Calculated properties

formula, space group, system, theory, remark, result, expt.
Cd6TeS5, No. 8, -, rVV10, -, calculated E_gap 0.32 eV, -
InPdNb4, No. 10, -, PBEsol, -, a-axis lattice constant 3.418 angstrom; lattice parameter b 4.379 angstrom; c 7.179 angstrom; density 9.432 g cm⁻³; mean NN distance 2.777 angstrom; mean nearest-neighbour (NN) distance of niobium for a coordination number of 14 3.014 angstrom, -
nevskite (bismuth monoselenide), No. 164, conduction electrons, r2SCAN+SOC, "The undoped crystal's own electrons and holes change the coefficient by 10 μV/K or more up to 10²⁰ per cm³ at 300 K, up to 10²⁰ at 600 K and up to 10²⁰ at 900 K, and the second set's often at heavier doping and lower temperature too. Those values hang on the overlap, and on giving electrons and holes the same relaxation time. r2SCAN can close a real gap. HSE06 gives these bands no gap", "Seebeck coefficient (1e+18 cm⁻³ doping, 300 K) -28 μV K⁻¹; Seebeck coefficient (1e+19 cm⁻³ doping, 300 K) -37 μV K⁻¹; Seebeck coefficient (1e+20 cm⁻³ doping, 300 K) -68 μV K⁻¹", -
AlNb3C2N2, No. 156, -, HISS+SOC, -, calculated E_gap 0.00 eV, -
anatase titanium dioxide, No. 141, point defect Nb(Ti), HSE06, further charges may be stable, (+1/0) charge transition level below the CBM 0.00 eV, "TiO2 (phase not stated): defect level below the conduction band = 0.05 eV (for Nb, donor, approximate ionization energy)"
Mn2SrP2, No. 139, at 600 K, r²SCAN, -, lattice contribution to the thermal conductivity along a within one grain of size 100 nm 2.4 W/(m·K); κL ∥ b (within one 100 nm grain) 2.4 W/(m·K); phonon thermal conductivity in the c direction inside one 100 nm grain 1.1 W/(m·K), -
Ag3BiSb2S6, P-1, -, r²SCAN, -, calculated E_gap 1.42 eV, -
Al2PtRh, No. 139, -, r²SCAN, -, shear modulus G 95.4 GPa; Young's modulus E 249 GPa; Poisson's ratio 0.30; density 10.6 g cm⁻³; modulus of hydrostatic compression 211 GPa; elastic anisotropy index Aᵁ 0.66, -
AsTeSe, No. 12, -, r2SCAN+rVV10, -, DOS-weighted average of E − E_VBM over occupied Te 5p states -3.17 eV; Se 4p electron count per atom (filled states) 4.3; DOS-weighted average of E − E_VBM over occupied Se 4p states -3.14 eV, -
Zn6S2Se3Te, P3m1, -, HSE06, -, calculated smallest direct gap 1.325 eV, -
Ir2NiTa, No. 123, -, r²SCAN, -, product of resistivity and electron mean free path along the least favourable axis 23.1 ×10⁻¹⁶ Ω m²; current spin polarisation P -34 %, -
PtMnS4, No. 12, at 300 K, r2SCAN+rVV10, -, cutoff frequency for 50% of the phonon heat transport 81 cm-1; cutoff frequency for 90% of the phonon heat transport 139 cm-1, -
Fe3GaSi2, P6/mmm, (10-10) surface, r²SCAN, -, H adsorption energy (r2SCAN) -0.35 eV; *CO adsorption energy ΔE from r2SCAN -1.82 eV; ΔE(H*) − ΔE(CO*) computed with r2SCAN 1.47 eV, -
Tl3CuZn2F9, C2/m, -, r²SCAN, -, electron mass parallel to the b-axis 1.5 m₀; electron effective mass along the c axis 4.0 m₀, -
Sr3Sb2Te2S4, No. 166, -, r2SCAN+rVV10, -, compression modulus 39 GPa, -
Ba3As2S7, No. 15, -, r2SCAN+rVV10 shifted to the HSE06 gap, -, nb(589 nm) 2.32; refractive index n at 589 nm for polarisation normal to (100) 2.41; index of refraction for c-polarized light (589 nm) 2.44, -
Nb2Se9, P-1, -, r2SCAN+rVV10, -, shear modulus G 11.9 GPa; Young's modulus E 30.1 GPa; Poisson's ratio 0.27; density 5.21 g cm⁻³; modulus of hydrostatic compression 18.0 GPa; elastic anisotropy index Aᵁ 2.1, -
KSO2Cl, P21, -, r²SCAN, -, enthalpy of formation -1.54 eV per atom, -
Pt2Pd3Sr, No. 191, -, r²SCAN, -, shear modulus G 55.3 GPa; Young's modulus E 146 GPa; Poisson's ratio 0.32; density 11.8 g cm⁻³; modulus of hydrostatic compression 134 GPa; elastic anisotropy index Aᵁ 0.31, -
VMg3Br8, No. 166, -, r2SCAN+U+rVV10, -, V/N 26.4 Å^3/atom, -
CoMn4SiB2, No. 12, -, r²SCAN, -, density 6.76 g cm⁻³; decomposition energy (negative if stable) 101 meV atom⁻¹; cohesive energy Ec 4.66 eV per atom; D(EF) 0.52 per eV per atom, -
Ba2SeF2, I4/mmm, -, r2SCAN+rVV10, -, V/N 24.0 Å^3/atom, -
Ca2Au5Zn5, Pmmm, -, r²SCAN, -, compression modulus 93 GPa, -
panichiite (ammonium hexachlorostannate), -, -, r2SCAN+rVV10, has imaginary modes, frequency of the most unstable phonon mode -127 cm-1; max. phonon frequency 3427 cm-1; zone-center wavenumber νLO of the highest longitudinal mode 3427 cm-1, -
amorphous SiO2–HfO2 dielectric stack incorporating an interlayer of indium oxide, -, -, r²SCAN, a learned potential made the glass, thickness increment Δt 2.37 angstrom; relative energy per cation (crystalline oxide = 0) 0.322 eV, -
Ni2CoSc3, No. 123, -, r²SCAN, -, "unscreened plasma frequency 5.27 eV; root-mean-square Fermi velocity 5.76 ×10⁵ m/s; ρ0λ product 10.7 ×10⁻¹⁶ Ω m²; minimum unscreened plasma frequency 4.85 eV; ωp,max 5.47 eV; best-axis ρλ 9.57 ×10⁻¹⁶ Ω m²", -
"InGaP2(112) [P-4m2] [zincblende (110)] on ZnSnAs2(110) [I-42d], fit 3", -, -, r2SCAN+rVV10 with dielectric-dependent hybrid r2SCAN band edges, not checked against measurements, valence-band offset (InGaP2 minus ZnSnAs2) -0.52 eV; conduction-band offset (InGaP2 minus ZnSnAs2) 0.75 eV, -
NbIr(100) [P4/mmm]/Al2O3(100) [C2/m] Schottky contact, -, -, r2SCAN+rVV10 with HSE06 band edges, this method failed a lab check: a barrier's change between two metals on one substrate, Schottky barrier to the conduction band 1.40 eV; Schottky barrier to the valence band 5.23 eV, -
V2Ga2O7, No. 15, at 600 K, r2SCAN+U, -, median mean free path Λ of thermal energy carriers 4.5 nm; median heat-carrier speed 2.9 km/s; median relaxation time of heat-carrying phonons 1.4 ps, -
CuSbTe3, No. 11, -, r2SCAN+rVV10, -, imaginary part of the dielectric constant due to interband transitions at 0.5 eV 39; imaginary part of the dielectric constant due to interband transitions at 0.75 eV 28; imaginary part of the dielectric constant due to interband transitions at 1 eV 26; imaginary part of the dielectric constant due to interband transitions at 1.25 eV 20; imaginary part of the dielectric constant due to interband transitions at 1.5 eV 19; imaginary part of the dielectric constant due to interband transitions at 2 eV 21, -
ilmenite-type zinc metasilicate, No. 148, +1% biaxial strain in the (10-10) plane, PET-MAD-S 1.6 (machine-learned potential), -, "strain-induced change in total energy 2.205 meV atom⁻¹; average in-plane normal stress (+ tensile, − compressive) 3.781 GPa", -
ZnAu12Ag3, No. 123, -, r²SCAN, -, Ag 4d electron count per atom (filled states) 9.9; EF-referenced center of mass of the occupied Ag 4d partial DOS -4.56 eV; Au 5d electron count per atom (filled states) 9.8; EF-referenced center of mass of the occupied Au 5d partial DOS -4.46 eV; Zn 3d electron count per atom (filled states) 10; EF-referenced center of mass of the occupied Zn 3d partial DOS -7.87 eV, -